TiTa8N (space group No. 129) was studied in r²SCAN, with faces that a learned potential relaxed and DFT didn't, where its energy of formation of a 5 nm nanocrystal based on surface slabs optimised with an ML potential instead of DFT equals 0.001 eV/atom.